Calculated properties

BLYP predicts that ScRhNiIn [F-43m] has a unit cell volume (Z = 4) of 272.0 Å³. PET-OMAD-S (machine-learned potential) gives Pb6Te2SeS3 [C2/m, monoclinic] a unit cell volume (Z = 2) of 687.6 Å³. BLYP predicts that ZrV2H4 [I41/a] has a unit cell volume (Z = 4) of 244.2 Å³. r2SCAN+rVV10 gives GaSiBr3 [P21/m, monoclinic] a unit cell volume of 604.2 Å³, a number of atoms in the cell of 20 and a volume per atom of 30.21 Å³. MACE-MPA-0 (machine-learned potential) gives Cr2TaZrC4 [P2/m, monoclinic] (remark: not the ground state) a unit cell volume (Z = 1) of 80.72 Å³. GFN1-xTB (tight binding) gives SiGe [Ama2] a unit cell volume of 369.6 Å³ and a number of formula units Z of 8. rVV10 gives Zn3As2 [P42/nmc, tetragonal] a unit cell volume (Z = 8) of 869.6 Å³ and a volume per atom of 21.74 Å³. DFT-PBEsol predicts that Mo3Ag [Cmmm, orthorhombic] has a unit cell volume (8 atoms) of 125.1 Å³. GAM predicts that Pb3CdTe2S2 [Pmmm, orthorhombic] has a unit cell volume of 259.6 Å³ and a number of formula units Z of 1. r2SCAN+rVV10 gives Rh2CuAl [P4mm, tetragonal] a unit cell volume (Z = 1) of 52.07 Å³ and a volume per atom of 13.02 Å³. HISS predicts that SrCu4P2 [R-3m, rhombohedral] has a unit cell volume (hexagonal axes) of 333.5 Å³ and a number of formula units Z of 3. CHGNet 0.3.0 (machine-learned potential) gives CsCl-type FeRh a unit cell volume of 27.19 Å³ and a number of atoms in the cell of 2.